We ran r2SCAN on intermetallic Ba6Ag5In (space group Immm) and found that its Fermi-level density of states is 0.85 per eV per atom.